Crystal  Symmetry  Case  Method  Acceptor level (0/−1) above E_v [eV]  Acceptor level (0/−1) below E_c [eV]  Double acceptor level (−1/−2) above E_v [eV]  Double acceptor level (−1/−2) below E_c [eV]
cubic boron arsenide  F-43m  silicon–vacancy defect pair (SiAs–VB)  hybrid DFT (HSE06)  0.65  1.17  1.02  0.81